According to r2SCAN with HSE06 band edges, the H interstitial in iridium disulfide in #62 (at the allowed chemical potentials that minimize its formation energy) has a formation energy with the Fermi level at midgap of 0.85 eV.

At the r2SCAN+rVV10 with HSE06 band edges level, orthorhombic Sr$_{3}$P$_{4}$(010) with an α-Bi$_{2}$Ti$_{4}$O$_{11}$(20-1) overlayer shows a barrier height for holes going from Bi$_{2}$Ti$_{4}$O$_{11}$ to Sr$_{3}$P$_{4}$ of -2.64 eV and a barrier height for electrons going from Sr$_{3}$P$_{4}$ to Bi$_{2}$Ti$_{4}$O$_{11}$ of -0.59 eV.

At the PBE0 level, a pair made of a substitutional Ti impurity at the Hf site and the Hf vacancy in hafnium silicate in #141 (remark: Ti_Hf–v_Hf(-4) may not be converged) shows a transition level ε(-2/-4) measured from the VBM of 2.56 eV.

At the r2SCAN+rVV10 and r2SCAN level, Ca$_{2}$Sb$_{2}$Zn in #36 shows an electron Fröhlich coupling constant of 0.560, an electron polaron stabilization energy of 13 meV, a conduction-band polaron mass of 0.33 mₑ, a Fröhlich electron-phonon coupling parameter for holes of 0.539, a hole polaron binding energy of 13 meV and a m* (hole polaron) of 0.35 mₑ.

According to r2SCAN meta-GGA, MoN$_{8}$Na$_{4}$Pu$_{3}$ in #8 has a Pu 6d orbital occupancy per atom of 1.7, a mean energy of the filled plutonium 6d states measured from the valence band edge of -3.50 eV, a Pu 5f orbital occupancy per atom of 5.0, a mean energy of the filled plutonium 5f states measured from the valence band edge of -1.49 eV, a Mo 4d orbital occupancy per atom of 3.8 and a mean energy of the filled molybdenum 4d states measured from the valence band edge of -4.31 eV.

According to r2SCAN meta-GGA, Fe$_{8}$Hf$_{3}$Zn in #160 has a density of states at the Fermi energy of 0.76 per eV per atom.

According to r2SCAN with HSE06 band edges, O vacancy in La2WO6 in Pmn21 (site 2a at 0 0.01 0.54) (remark: further charges may be stable) has a transition level ε(+2/+1) measured from the VBM of 3.25 eV and a transition level ε(+2/+1) measured down from the CBM of 1.09 eV.

At the r2SCAN+rVV10 level, AgSbH2Cl8 in C2/m shows a Bader volume averaged over Ag sites of 19.6 Å³, a Bader volume averaged over Sb sites of 12.3 Å³, a Bader volume averaged over H sites of 3.9 Å³ and a Bader volume averaged over Cl sites of 30.0 Å³.

According to DFT-LDA, HfSn$_{2}$ in #63 has a near-Fermi-level density of states (DOS, window half-width ≈ 0.2 eV) of 0.382 states/eV per atom.

At the PBEsol+SOC level, Rh$_{6}$SbSn in #225 shows a temperature coefficient of resistivity at 300 K of 0.36 % per K, a 77 K resistivity of 5.1 μΩ·cm, a 8 nm wire resistivity at 300 K along the best of three axes of 50 μΩ·cm, a current-weighted electron mean free path at 300 K of 4.2 nm, a Drude momentum relaxation time at 300 K of 10 fs and an electronic thermal conductivity LσT at 300 K (Wiedemann–Franz) of 22 W/mK.

According to HSE06+SOC, n-type conduction in O$_{11}$PbTa$_{2}$V$_{2}$ in #166 has a S at carrier concentration 1e+18 cm⁻³ and T = 300 K of -515 uV/K, a S at carrier concentration 1e+19 cm⁻³ and T = 300 K of -320 uV/K, a S at carrier concentration 1e+20 cm⁻³ and T = 300 K of -149 uV/K and a S at carrier concentration 1e+21 cm⁻³ and T = 300 K of -88 uV/K.

According to r2SCAN+rVV10, cubic perovskite cesium germanium bromide has a V$_{zz}$(Cs) of 0.00 ×10²¹ V/m², a V$_{zz}$(Ge) of 0.00 ×10²¹ V/m², a V$_{zz}$(Br) of 29.9 ×10²¹ V/m², an EFG asymmetry (Br) of 0.00, a Br quadrupolar coupling constant C$_{Q}$ (absolute value) of 224 MHz and a highest Br NQR frequency of 112 MHz.

According to r2SCAN+U, BaF$_{6}$Ni$_{2}$ in #83 has a cell volume per atom of 14 Å³/atom.

At the r2SCAN+rVV10 level, IrS$_{4}$Ti in #10 (remark: metallic, and in good metals electrons carry most of the heat) shows a ratio of bulk to shear moduli (K/G) of 1.78, a longitudinal wave velocity of 3.88 km s⁻¹, a shear sound velocity of 2.20 km s⁻¹, an average acoustic velocity of 2.45 km s⁻¹, a Debye temperature of 277 K and a κ$_{L}$,min of 0.67 W/mK.

At the HSE06 hybrid DFT level, CrNiSi in #62 (AFM ↑↑↓↓) shows a maximum spin magnetic moment on a single atom of 3.057 μ_B.

At the HSE06 hybrid DFT level, C$_{2}$LaTa in #166 shows a cell volume per atom of 14 Å³/atom.